Computed values

Calculations on WSiAs [P4/nmm] with DFT-PBE yield a unit-cell volume (Z = 2) of 94.15 Å³ and a volume per atom of 15.69 Å³. With EAM (force field), we obtain for MgZr$_{3}$ [Pm-3m] a unit-cell volume (4 atoms) of 90.07 Å³ and a volume per atom of 22.52 Å³. Calculations on MgAg$_{2}$Cu [I4/mmm] with PET-MAD-S 1.6 (machine-learned potential) yield a unit-cell volume (Z = 2) of 127.6 Å³. With DFT-r2SCAN, we obtain for SrNbO2N [Ima2] a unit-cell volume of 269.0 Å³, a number of formula units Z of 4 and a volume per atom of 13.45 Å³. With OFR2, we obtain for layered hexagonal MgMoN$_{2}$ a unit-cell volume (Z = 2) of 76.82 Å³ and a volume per atom of 9.602 Å³. With MACE-MPA-0 (machine-learned potential), we obtain for La$_{2}$ScTl$_{9}$ [P-3m1] a unit-cell volume of 338.2 Å³, a number of atoms in the cell of 12 and a volume per atom of 28.18 Å³. With PET-OMat-S (machine-learned potential), we obtain for Fe$_{2}$Ni$_{3}$Al$_{3}$ [Amm2] a unit-cell volume of 189.3 Å³ and a number of atoms in the cell of 16. With DFT-PBE, we obtain for Ge$_{3}$Si$_{3}$N$_{8}$ [Cc] a unit-cell volume (56 atoms) of 655.7 Å³. With DFT-r2SCAN, we obtain for Ta4ReP5 [I4/m] a unit-cell volume (Z = 2) of 320.2 Å³. Calculations on CuPt-type InAlP$_{2}$ with PET-MAD-S 1.6 (machine-learned potential) yield a unit-cell volume (hexagonal axes, 12 atoms) of 276.4 Å³. Calculations on CoFe [P4/mmm] with PET-OMat-S (machine-learned potential) yield a unit-cell volume (6 atoms) of 67.97 Å³ and a volume per atom of 11.33 Å³. Calculations on YCl3 [Pm-3m] with DFT-PBEsol yield a unit-cell volume (4 atoms) of 142.0 Å³.